Computed values

We ran r²SCAN+SOC on cubic GdAu₂Li intermetallic (space group Fm3̄m) (remark: another spin order may be lower) and found that its total magnetic moment per formula unit is 7.46 μB.

We ran DFT-PBE on hexagonal YZr₃S₆ (yttrium zirconium sulfide) (space group P6₃22) and found that its net magnetic moment is 2.14 μB per formula unit.

When tetragonal Ti₃FeCo₂ intermetallic (space group P4/mmm) is calculated with DFT (r2SCAN) (remark: doubtful), the total spin moment is 1.82 μB per formula unit.

When A15 Mo₃Ir is calculated with DFT-PBEsol, the magnetic moment is 0.00 μB/formula unit.